Ti$_2$ZrS$_5$Se [P3m1]; rVV10; conventional cell volume: 191.4 Å³; number of atoms in the cell: 9; volume per atom: 21.27 Å³
Ca$_2$AlNS$_2$ [Cmc2$_1$]; r2SCAN; conventional cell volume (24 atoms): 509.0 Å³
LiSbF$_6$ [Fm$\bar{3}$m]; PBEsol; conventional cell volume: 483.3 Å³; number of formula units Z: 4
MgCd3Se4 [Cm]; PET-OMAD-S (machine-learned potential); conventional cell volume: 442.6 Å³; number of formula units Z: 2; volume per atom: 27.67 Å³
Sn$_3$GeO$_8$ [I$\bar{4}$2m]; MACE-MPA-0 (machine-learned potential); conventional cell volume: 269.1 Å³; number of formula units Z: 2
CsTlSe [P6$_3$mc]; PBE; conventional cell volume (6 atoms): 256.3 Å³; volume per atom: 42.71 Å³
SrPd$_5$Si$_3$ [Cmcm]; r2SCAN; conventional cell volume: 623.9 Å³; number of formula units Z: 4; volume per atom: 17.33 Å³
LaTiO$_2$N [I2$_1$2$_1$2$_1$]; r2SCAN; conventional cell volume (20 atoms): 245.8 Å³; volume per atom: 12.29 Å³
Na$_2$Cr$_2$O$_7$·2H$_2$O [P2$_1$]; r2SCAN; conventional cell volume (Z = 4): 814.6 Å³; volume per atom: 11.98 Å³
YRuRhGa2 [I-4m2]; r2SCAN; conventional cell volume (10 atoms): 177.8 Å³
NaLuO$_2$ [R$\bar{3}$m]; r²SCAN+rVV10; conventional cell volume (hexagonal axes, 12 atoms): 154.7 Å³
SrMgSi [Pnma]; PET-OMAD-S (machine-learned potential); conventional cell volume: 295.9 Å³; number of formula units Z: 4; volume per atom: 24.66 Å³
PF3 [Pnma]; PBE0; conventional cell volume: 403.2 Å³; number of atoms in the cell: 16
LaCuZn$_2$Ge [Imm2]; PBEsol; conventional cell volume: 182.0 Å³; number of formula units Z: 2
Er$_2$Ir$_3$Ga [R$\bar{3}$m]; MACE-MPA-0 (machine-learned potential); conventional cell volume (hexagonal axes, 18 atoms): 322.9 Å³
Ni$_2$AlGe [Fm$\bar{3}$m]; PW91; conventional cell volume (16 atoms): 198.4 Å³; volume per atom: 12.40 Å³
MoNi [P4/mmm]; HISS; conventional cell volume: 25.19 Å³; number of formula units Z: 1
Al$_3$BSb$_2$As$_2$ [Pmm2]; PBEsol; conventional cell volume: 185.6 Å³; number of formula units Z: 1
ZnGa$_4$ [Fmmm]; r2SCAN; conventional cell volume (20 atoms): 350.4 Å³
Mo$_7$Si$_{15}$BAsO$_{48}$ [P1]; r²SCAN+U; conventional cell volume (72 atoms): 850.3 Å³
WS3 [P-421m]; PBE; conventional cell volume (16 atoms): 614.7 Å³
Dy2RhCu [Fm-3m]; r2SCAN; conventional cell volume: 320.8 Å³; number of atoms in the cell: 16; volume per atom: 20.05 Å³
ScSb3Se6 [R-3m]; rev-vdW-DF2; conventional cell volume (hexagonal axes): 1591 Å³; number of atoms in the cell: 60
ThAsTe [P4/nmm]; r²SCAN+rVV10; conventional cell volume (6 atoms): 163.9 Å³